DFT results

We ran HISS on YRu2Cd3 [P6/mmm] and found that its unit cell volume is 118.6 Å³ and its number of formula units Z is 1.

When CaMgO2 [No. 59] is calculated with DFT-r2SCAN, the unit cell volume (8 atoms) is 92.64 Å³.

When Ti2Co2Al [P4/mbm] is calculated with EAM (force field) (remark: doubtful: it relaxed to a cell whose proportions differ from the given one's by over 8%), the cell volume (Z = 2) is 154.7 Å³.

We ran DFT-r2SCAN on simple cubic Si and found that its volume of the conventional unit cell is 16.12 Å³ and its number of atoms in the cell is 1.

We ran vdW-DF-cx on Ba2CoAl [No. 160] and found that its conventional cell volume (hexagonal axes) is 385.7 Å³, its number of atoms in the cell is 12 and its volume per atom is 32.14 Å³.

When Ta2N [P-31m] is calculated with MACE-MPA-0 (machine-learned potential), the volume of the unit cell is 122.1 Å³ and the number of formula units Z is 3.

When La3Ni2Zn2 [No. 12] is calculated with DFT-r2SCAN, the unit-cell volume (14 atoms) is 330.3 Å³.

We ran DFT-PBE on K2TaSbO6 [No. 123] and found that its cell volume is 130.0 Å³, its number of atoms in the cell is 10 and its volume per atom is 13.00 Å³.